DFT results

MgBe2N2(0001) [P-3m1]/ZnGeO3(0001) [R-3] heterojunction by r²SCAN+rVV10 with HSE06 band edges -> valence-band offset (film minus the substrate) 3.38 eV, conduction-band offset (film minus the substrate) 4.34 eV
MgSe(100) [Fm-3m]/Sc2O3(110) [Ia-3] heterojunction by r²SCAN+rVV10 with HSE06 band edges -> valence-band offset (film minus the substrate) 2.38 eV, conduction-band offset (film minus the substrate) -0.76 eV
FeSi(100) [P2_13]/TiO2(100) [P4_2/mnm] heterojunction by r²SCAN+rVV10 with HSE06 band edges -> valence-band offset (film minus the substrate) 2.33 eV, conduction-band offset (film minus the substrate) 0.415 eV
PbBr2(100) [Pnma]/SrSe(100) [Fm-3m] heterojunction by r²SCAN+rVV10 with HSE06 band edges -> valence-band offset (film minus the substrate) -0.962 eV, conduction-band offset (film minus the substrate) -0.388 eV